Calculated properties

- TiNi5Al2 (#65): r2SCAN meta-GGA unit cell volume (Z = 2) 188.0 Å³
- LiTiCoSn (#216): r2SCAN meta-GGA cell volume V 223.7 Å³, number of formula units Z 4, volume per atom 13.98 Å³
- K2ClI (#123): GGA-PBE volume of the conventional unit cell 160.7 Å³, number of formula units Z 1, volume per atom 40.16 Å³
- Nb2Ti6Si7Ge (#47): r2SCAN meta-GGA unit cell volume 240.2 Å³, number of formula units Z 1